First-principles data

Crystal & Space group & Theory & Result \\
\hline
orthorhombic MoAl & Cmcm, No. 63 & AM05 & volume 14.9 Å³ per atom \\
PdTl2 & I4/mcm & r²SCAN & G-modulus 16.8 GPa; modulus of elasticity in tension 46.5 GPa; Poisson ratio (ν) 0.38; mass density 12.7 g/cm^3; bulk modulus (K) 65.5 GPa; universal anisotropy index A^U 0.56 \\